{"formula": "Li2Th(CN2)3", "sg": "R32, #155", "case": "window: 80 400", "xc": "DFT (PBEsol)", "strongest Raman line between 80 and 400 cm⁻¹ [cm⁻¹]": 105, "scattering efficiency of the strongest Raman line between 80 and 400 cm⁻¹ [10⁻⁹ per cm and steradian]": 410.2, "scattering efficiency of all the Raman lines between 80 and 400 cm⁻¹, longitudinal ones aside [10⁻⁹ per cm and steradian]": 1224.8, "share of the strongest Raman line between 80 and 400 cm⁻¹ in the spectrum's area [%]": 22, "highest vibration at Γ, without the longitudinal shift [cm⁻¹]": 2208}